Computed values

Calculations on ZrIrGa2 [Cmcm] with r2SCAN yield a conventional cell volume of 265.6 Å³, a number of atoms in the cell of 16 and a volume per atom of 16.60 Å³.
With SevenNet-0 (machine-learned potential), we obtain for Sr2TiPbO6 [P4/mmm] a unit cell volume of 139.6 Å³ and a number of atoms in the cell of 10.
With PBEsol, we obtain for Ru3Co3Ni [I4mm] a unit cell volume (14 atoms) of 163.4 Å³.
With r2SCAN, we obtain for Hf2Ta4C5 [C2] a unit cell volume of 274.8 Å³ and a number of formula units Z of 2.